DFT results

SrCu2O2 (I41/amd) (temperature: 300) was studied in PET-MAD, anharmonic (SCPH), at 300 K, on a structure that the potential relaxed and DFT didn't, where its volume at 300 K by SCPH in a learned potential equals 14.80 Å³ per atom and its vibrational entropy at 300 K by SCPH in a learned potential equals 149.0 J/(mol K).